crystal & space group & case & functional & remark & result \\
\hline
rhombohedral IrSr$_4$O$_6$ & R-3c & - & BLYP & - & highest spin magnetic moment among all atomic sites 0.547 Bohr magnetons \\
Mn3IrRhSe8 & Cm & at 2 GPa & HSE12s & not the ground state & highest spin magnetic moment among all atomic sites 4.408 Bohr magnetons \\
trigonal VMnRbF$_6$ & P312 & - & EV93 & - & highest spin magnetic moment among all atomic sites 4.573 Bohr magnetons \\
orthorhombic VSc$_3$O$_4$Br$_4$ & Fmm2 & under an applied pressure of 6 GPa & PBEsol+SOC & - & highest spin magnetic moment among all atomic sites 1.791 Bohr magnetons; magnitude of the largest atomic orbital magnetic moment 0.031 Bohr magnetons \\
monoclinic IrCs$_2$F$_2$Br$_4$ & C2/m & - & r2SCAN & - & highest spin magnetic moment among all atomic sites 0.565 Bohr magnetons \\
tetragonal AlFeO$_4$ & I4$_1$md & - & HSE06 & not the ground state & highest spin magnetic moment among all atomic sites 2.587 Bohr magnetons \\
rhombohedral PtMnO$_3$ & R-3 & - & PBEsol & - & highest spin magnetic moment among all atomic sites 4.174 Bohr magnetons \\
cubic FeAlLa$_2$O$_6$ & Fm-3m & (1,1) superlattice & HSE06 & - & highest spin magnetic moment among all atomic sites 4.185 Bohr magnetons \\